Computed values

formula	symmetry	system	method	remark	result
Imma MgB7(001) on Fm-3m SnF3(111)	-	-	r²SCAN+rVV10	-	interface separation energy 3.04 J/m2; shortest interatomic distance across the interface 1.43 Å; interface dipole Δ -1.21 eV
NiCr2Te6	P-31m	-	r²SCAN+rVV10	-	ωp 3.23 eV; root-mean-square Fermi velocity 5.09 ×10⁵ m/s; electrical resistivity times electron MFP 25.0 ×10⁻¹⁶ Ω m²; minimum plasma frequency 2.26 eV; highest plasma frequency ωp in any direction 3.62 eV; resistivity scaling figure of merit ρλ for the best axis 19.9 ×10⁻¹⁶ Ω m²
Cs2Au2SnS4	Fddd	electron transport	r²SCAN + spin-orbit coupling	-	S (300 K, doping 1e+18 cm⁻³) -386 uV/K; S (300 K, doping 1e+19 cm⁻³) -197 uV/K; S (300 K, doping 1e+20 cm⁻³) -63 uV/K; S (300 K, doping 1e+21 cm⁻³) -40 uV/K
La4Bi2O	I4/mmm	-	r²SCAN+rVV10	-	mean imaginary dielectric constant ε₂ due to interband transitions at wavelengths of 800 to 2500 nm 22
anti-CdI2-type Ti2O	-	O_Ti + Ti_O antisite pair, charge: 0	r²SCAN	ends as another defect, in which an exchanged atom lies far from the site that it was given	E_f (close antisite pair) 7.71 eV
FeGe2	Fm-3m	-	r²SCAN	-	compression modulus 82 GPa
Co2TiGe	Fm-3m	-	r²SCAN	-	mean on-site force constant Φii of Co 144 N/m; mean on-site force constant Φii of Ti 200 N/m; mean on-site force constant Φii of Ge 168 N/m
HfMnPd14	P4/mmm	-	r²SCAN + spin-orbit coupling	-	spin magnetisation 0.27 T
GdBiCr2O8	Imm2	-	r²SCAN+U	-	magnetization M 0.42 μ_B/atom
MnOF	Pm	-	r²SCAN+U	-	volume 11.2 A^3/atom
La5Te5S	C2/m	-	r²SCAN+rVV10	-	volume 34.6 A^3/atom
O3-NaCoO2	-	temp. 600 K	r²SCAN+U	-	median MFP of heat-carrying phonons 19 nm; median vg (heat carriers) 4.3 km s⁻¹; thermal-conductivity-weighted median phonon lifetime 3.8 ps
Pb4CdS5	I4	-	GGA-PBEsol	-	lowest ω_opt(Γ) (< 0 if imaginary) 47.51 1/cm
GaAlSb2	I-42d	temperature: 900, bands: hse06, carriers: electrons, doping: 19	phonons at Γ and the response to a field (r²SCAN)	-	ε_static as supplied to AMSET 13.6; effective polar-optical-phonon (POP) energy 31 meV
Ca2Mg12Ga7	P-3	-	r²SCAN	-	ωp 4.22 eV; root-mean-square Fermi velocity 6.39 ×10⁵ m/s; electrical resistivity times electron MFP 20.8 ×10⁻¹⁶ Ω m²; minimum plasma frequency 2.51 eV; highest plasma frequency ωp in any direction 6.40 eV; resistivity scaling figure of merit ρλ for the best axis 11.3 ×10⁻¹⁶ Ω m²
CaCoP2O7	P-1	-	r²SCAN+U shifted to the HSE06 gap	-	threshold energy for direct absorption of 1 per micrometer 5.20 eV; calculated absorption onset relative to the band gap 0.25 eV; threshold energy for direct absorption of 10 per micrometer 7.53 eV; 589 nm absorption coefficient due to k-conserving transitions 0.00 per μm; η_max of an ideal 0.5 μm thick solar cell (direct transitions only) 0.0 %